Crystal	Symmetry	Functional	Result
tetragonal Ba2Sr2S3O	No. 139	hybrid DFT (HSE06)	unit-cell volume (16 atoms) 446.5 Å³; volume per atom 27.90 Å³
tetragonal K2IF	No. 129	r²SCAN+rVV10	unit-cell volume 240.6 Å³; number of formula units Z 2
monoclinic Rb2ZnGeTe4	No. 15	r²SCAN+rVV10	cell volume V (64 atoms) 2356 Å³
zinc-blende GaP	No. 216	PET-OMAD-S (machine-learned potential)	unit cell volume 160.9 Å³; number of formula units Z 4; volume per atom 20.11 Å³
rhombohedral WTiCSi	No. 160	DFT (r2SCAN)	unit cell volume (hexagonal axes) 156.4 Å³; number of atoms in the cell 12; volume per atom 13.03 Å³
monoclinic Na2Hg2PoO6	No. 12	DFT (r2SCAN)	unit cell volume 355.3 Å³; number of formula units Z 2
hexagonal MoReTe4 (molybdenum rhenium telluride)	No. 187	rev-vdW-DF2	unit cell volume (6 atoms) 153.0 Å³
trigonal CaMg2As2 (calcium magnesium arsenide)	No. 164	PET-MAD-S 1.6 (machine-learned potential)	cell volume (Z = 1) 116.6 Å³
trigonal intermetallic Eu3Bi2	No. 164	PBEsol+U	unit-cell volume (5 atoms) 188.5 Å³
trigonal CuCdZn2O4 (copper cadmium zinc oxide)	No. 156	MACE-MPA-0 (machine-learned potential)	cell volume V (8 atoms) 106.2 Å³
Zr2TiRh3	P4/mmm	DFT (LDA)	volume of the conventional unit cell (Z = 1) 95.09 Å³
Fe2W2O9	I4/m	r²SCAN+U	unit-cell volume 574.1 Å³; number of formula units Z 2; volume per atom 22.08 Å³